{"formula": "AgYBaTe3", "sg": "P2_1/m", "xc": "r²SCAN+rVV10", "hole mass (along b) [m_e]": 0.26, "hole mass (at 18° from the normal to the bc plane) [m_e]": 1.0, "hole mass (at 18° from c) [m_e]": 2.9}
{"formula": "CdZn3O4", "sg": "P3m1", "xc": "r2SCAN", "hole mass (in the ab plane) [m_e]": 1.8, "hole mass (along c) [m_e]": 15}
{"formula": "SnCa3Sr3S8", "sg": "R-3m", "xc": "r²SCAN+rVV10", "hole mass (in the ab plane) [m_e]": 1.2, "hole mass (along c) [m_e]": 1.3}
{"formula": "In3BiSe6", "sg": "P2_1/m", "xc": "r²SCAN+rVV10", "hole mass (at 14° from a) [m_e]": 1.1, "hole mass (along b) [m_e]": 1.9, "hole mass (at 14° from the normal to the ab plane) [m_e]": 2.7}
{"formula": "TlCaVF6", "sg": "Imma", "xc": "r²SCAN+U", "hole mass (along b) [m_e]": 3.1, "hole mass (along c) [m_e]": 18, "hole mass (along a) [m_e]": 29}
{"formula": "GdBiO3", "sg": "Cm", "xc": "r2SCAN", "hole mass (at 18° from c) [m_e]": 2.1, "hole mass (at 18° from the normal to the bc plane) [m_e]": 4.0, "hole mass (along b) [m_e]": 11}
{"formula": "BiMg2Na2P", "sg": "P4mm", "xc": "r2SCAN", "hole mass (in the ab plane) [m_e]": 0.30, "hole mass (along c) [m_e]": 10}
{"formula": "C14H16N2O2S4", "sg": "P2_1/c", "xc": "r²SCAN+rVV10", "hole mass (at 2° from a) [m_e]": 12, "hole mass (along b) [m_e]": 24, "hole mass (at 2° from the normal to the ab plane) [m_e]": 43}
{"formula": "GdCd4O10B3", "sg": "Cm", "xc": "r2SCAN", "hole mass (along b) [m_e]": 2.0, "hole mass (at 29° from the normal to the ab plane) [m_e]": 2.4, "hole mass (at 7° from [10−1]) [m_e]": 9.7}
{"formula": "Cr2MnK2Se6", "sg": "C2/m", "xc": "r²SCAN+rVV10", "hole mass (along a) [m_e]": 1.1, "hole mass (along b) [m_e]": 1.1, "hole mass (normal to the ab plane) [m_e]": 19}
{"formula": "Zn2TeSe", "sg": "I-42d", "xc": "r²SCAN+rVV10", "hole mass (in the ab plane) [m_e]": 0.61, "hole mass (along c) [m_e]": 0.56}
{"formula": "HgSmRbTe3", "sg": "Cmcm", "xc": "r²SCAN+rVV10", "hole mass (along a) [m_e]": 0.18, "hole mass (along c) [m_e]": 1.2, "hole mass (along b) [m_e]": 1.6}